CsAuSe3 (C2/c) / DFT-PBEsol / unit cell volume (Z = 4): 603.8 Å³
InHgYMg (#44) / DFT-PBEsol / unit cell volume (Z = 2): 183.4 Å³
ZrHf3Se8 (#111) / DFT-r2SCAN / cell volume (12 atoms): 284.3 Å³
RuOsSrO6 (#149) / MACE-MPA-0 (machine-learned potential) / unit cell volume (Z = 1): 131.3 Å³ / volume per atom: 14.59 Å³
Heusler Co2HfSn (Fm-3m) / DFT-r2SCAN / volume of the unit cell (Z = 4): 240.8 Å³ / volume per atom: 15.05 Å³
bcc niobium metal / DFT-PBEsol / cell volume V (2 atoms): 35.10 Å³
CuMo (#123) / MS1 / cell volume: 26.93 Å³ / number of formula units Z: 1
C-type erbium disilicate / CHGNet 0.3.0+D3(BJ) (machine-learned potential) / cell volume: 282.7 Å³ / number of formula units Z: 2 / volume per atom: 12.85 Å³
Nb2Sc5O12 (#12) / DFT-r2SCAN / volume of the unit cell (Z = 2): 439.5 Å³
NbMoSi4C6 (P3m1) / DFT-PBEsol / volume of the unit cell: 135.8 Å³ / number of formula units Z: 1
Zn6Ba5 (#187) / DFT-PBEsol / unit cell volume: 320.2 Å³ / number of atoms in the cell: 11 / volume per atom: 29.11 Å³
Ni7Re (#225) / SevenNet-0 (machine-learned potential) / unit-cell volume: 362.2 Å³ / number of formula units Z: 4
Y3Si6N11 (#100) / DFT-PBE / unit cell volume: 485.8 Å³ / number of atoms in the cell: 40
ZnCd3Te4 (P-43m) / r²SCAN+D3(BJ) / unit cell volume: 262.9 Å³ / number of formula units Z: 1 / volume per atom: 32.87 Å³
tin(II) chloride (SnCl2) (#157) / r²SCAN+rVV10 / conventional cell volume (Z = 3): 234.1 Å³
Sr2PF (#59) / DFT-r2SCAN / unit cell volume: 204.6 Å³ / number of atoms in the cell: 8